Simulation summary

| Crystal | Theory | Remark | Result |
|---|---|---|---|
| bcc Li(111)/tetragonal Ta3B2(110) interface | r2SCAN+rVV10 | - | work of interfacial separation 2.91 J m-2; smallest cross-interface atomic separation 2.27 Å; ΔΦ (Li relative to Ta3B2) -2.07 eV |
| tetragonal Ni3P(110)/CsCl-type NdHg(110) interface | r2SCAN+rVV10 | - | work of interfacial separation 2.54 J m-2; smallest cross-interface atomic separation 2.61 Å; ΔΦ (Ni3P relative to NdHg) 1.47 eV |
| hexagonal Pd2Si(11-21)/chalcopyrite CuInTe2(110) interface | r2SCAN+rVV10 | this method failed a lab check: work of separation | work of interfacial separation 1.16 J m-2 |
| cubic K2Pt(110)/cubic InAs(110) interface | r2SCAN+rVV10 | - | work of interfacial separation 0.99 J m-2; smallest cross-interface atomic separation 2.42 Å; interfacial dipole shift -2.20 eV |
| I222 Ag2BaSnSe4(100) on Fd-3m Si(110) | r2SCAN+rVV10 | - | work of interfacial separation 1.30 J m-2; smallest cross-interface atomic separation 2.27 Å |
| bcc Nb(110)/cubic MgAl2O4(110) interface | r2SCAN+rVV10 | this method failed a lab check: work of separation | work of interfacial separation 1.91 J m-2 |
| scheelite-type SrZnF4(112)/orthorhombic Cd2GeAs4(001) interface | r2SCAN+rVV10 | - | work of interfacial separation 0.62 J m-2; smallest cross-interface atomic separation 2.27 Å; interfacial dipole shift -0.58 eV |
| bcc K(110)/hexagonal BeO(11-20) interface | r2SCAN+rVV10 | this method failed a lab check: work of separation | work of interfacial separation 0.172 J m-2 |
| D03 Fe3Si(100)/tetragonal FePt(001) interface | r2SCAN+rVV10 | - | work of interfacial separation 5.77 J m-2; smallest cross-interface atomic separation 2.45 Å; ΔΦ (Fe3Si relative to FePt) -0.0562 eV |
| monoclinic Pt5Se4(001)/cubic CoSi2(110) interface | r2SCAN+rVV10 | - | work of interfacial separation 2.14 J m-2; smallest cross-interface atomic separation 2.34 Å; ΔΦ (Pt5Se4 relative to CoSi2) 0.28 eV |
| cubic SrO(100)/tetragonal SrO2(001) interface | r2SCAN+rVV10 | - | work of interfacial separation 1.01 J m-2; smallest cross-interface atomic separation 2.41 Å; interfacial dipole shift -1.00 eV |
| rock-salt NaI(100)/tetragonal CuGaS2(110) interface, coincidence cell 2 | r2SCAN+rVV10 | - | work of interfacial separation 0.251 J m-2; smallest cross-interface atomic separation 2.78 Å; interfacial dipole shift -1.00 eV |
| cubic ZnS(110)/orthorhombic Ta3N5(001) interface, coincidence cell 2 | r2SCAN+rVV10 | - | work of interfacial separation 1.43 J m-2; smallest cross-interface atomic separation 1.97 Å; interfacial dipole shift 0.978 eV |
| cubic BAs(111)B/zircon-type HfSiO4(100) interface | r2SCAN+rVV10 | - | work of interfacial separation 0.90 J m-2; smallest cross-interface atomic separation 1.35 Å; interfacial dipole shift 1.19 eV |
| Fm-3m Ag(111) on R-3c Al2O3(01-12) | r2SCAN+rVV10 | this method failed a lab check: work of separation | work of interfacial separation 0.874 J m-2 |
| hexagonal CdS(11-20)/orthorhombic InSbS3(001) interface | r2SCAN+rVV10 | - | work of interfacial separation 0.20 J m-2; smallest cross-interface atomic separation 2.84 Å; interfacial dipole shift 0.16 eV |